DFT results

At the r²SCAN level, the sodium triniobate(011) surface in #72 (outermost layer O, subsurface O and 2 O, from the bulk band edges) shows an E$_{vac}$ − E$_{VBM}$ of 7.67 eV.

At the r²SCAN level, the BaMg$_{4}$Sn$_{2}$(110) surface in #136 (outermost layer half a plane of Mg, subsurface Ba$_{2}$Sn$_{2}$) shows a work function φ of 3.14 eV.

According to r²SCAN, K$_{4}$UO$_{2}$(PO$_{4}$)$_{2}$ in #137 has a shear modulus G of 27 GPa and an elastic modulus of 69 GPa.

At the r²SCAN level, B11 TiCu shows a frequency-pressure slope of the highest phonon mode of 3.1 cm-1/GPa, a Grüneisen constant of the highest-frequency vibration of 1.41, a lowest Grüneisen parameter among modes from 50 cm-1 upward of 1.38 and a B$_{0}$ of 144 GPa.

According to r²SCAN, SrSi6N8 in Imm2 has an electron effective mass along the b axis of 0.97 mₑ, an electron effective mass along a of 1.2 mₑ and an effective electron mass in the c direction of 3.7 mₑ.

According to PBEsol+DMFT, TiIr$_{2}$Ga in #225 has a largest paramagnetic-state d-shell local moment at long times of 0.127 μB, a max. d-shell μ$_{inst}$ of 1.502 μB and a quasiparticle mass enhancement 1/Z of 1.048.

According to r²SCAN, La2ScIr4Ga3 in P-4m2 has an unsigned quadrupole coupling constant (QCC) of Sc of 8.38 MHz and a highest Sc NQR frequency of 1.80 MHz.

According to PBEsol+SOC, BaAu$_{2}$ in #191 has a ρ$_{a}$(300 K) of 17 μΩ cm and a resistivity ρ$_{c}$ at room temperature of 32 μΩ cm.

At the r2SCAN+rVV10 level, GeS(001)/SrZrN$_{2}$(10$\bar{1}$4) shows an interfacial work of separation of 0.60 J/m², a shortest film–substrate distance of 1.87 Å and an interface dipole (ID) of 1.86 eV.

At the HSE level, AlSiS$_{3}$ in #148 shows a calculated band-gap energy of 3.33 eV.

According to r²SCAN, the RuSn$_{2}$(101) surface in #140 (outermost layer Sn, subsurface Ru) has a work function φ of 4.50 eV.

According to r2SCAN+U, copper metavanadate in #2 has a mean atomic volume of 12.2 Å3/atom.

At the r²SCAN level, the fluorite-type nickel disilicide(311) surface (no spin) shows a work function φ of 4.98 eV. In experiments on NiSi2 (Fm-3m), the work function is 5.03 eV.

According to PET-MAD-S 1.6 (machine-learned potential), OsB in Immm has a mean atomic volume of 10.5 Å3/atom.

At the r²SCAN level, Sc$_{6}$Cu$_{2}$Ag in #71 shows a resistivity–mean free path product along the worst axis of 33.4 ×10⁻¹⁶ Ω m² and a transport spin polarization P$_{t}$ of -4 %.

According to r²SCAN, Y$_{2}$MoCoSi$_{2}$C in #8 has a σ$_{abs}$/V for a small spherical nanoparticle in water at λ = 400–700 nm of 14 μm²/μm³ and a σ$_{abs}$/V for a small spherical nanoparticle in water at λ = 700–1350 nm of 5.2 μm²/μm³.

According to r²SCAN, TaCu3 in I4/mmm (on the lattice of TaNi3) (remark: without LO-TO splitting) has a highest Γ-point phonon frequency of 269 cm⁻¹.

According to r²SCAN, Ir-193 Mossbauer data on ZrRh$_{2}$Ir in #123 has an iridium isomer shift referenced to metallic iridium of 1.01 mm/s.

According to HSE, the Zr$_{3}$TiO$_{8}$(101) surface in #121 (outermost layer O, subsurface Zr, from the bulk band edges) has an E$_{vac}$ − E$_{VBM}$ of 7.34 eV.

At the r²SCAN level, Mg$_{2}$AlB$_{6}$ in #55 shows a Re ε$_{r}$ at 633 nm wavelength of -0.02 and a dielectric loss factor ε″ at 633 nm wavelength of 8.8.

According to r2SCAN+rVV10, Ba$_{6}$TeSe$_{3}$Cl$_{2}$ in #12 has an average Ba Bader charge of 1.33 e, an average Te Bader charge of -1.52 e, an average Se Bader charge of -1.53 e and an average Cl Bader charge of -0.93 e.

At the r²SCAN level, K2WO4 in C2/m shows a band-gap shift per unit pressure of 77.4 meV/GPa, a calculated volume deformation potential of the band gap a$_{V}$ of -2.49 eV, a calculated direct band gap deformation potential ∂E$_{g}$,dir/∂ln V of -3.09 eV and a bulk modulus of elasticity of 32.1 GPa.

At the r²SCAN level, Ca2TiSe4 in Cm shows a magnetic moment per atom of 0.00 μ_B/atom.

At the r²SCAN level, ZrMo$_{6}$S$_{8}$ in #2 shows a formation energy per atom of -0.97 eV/atom.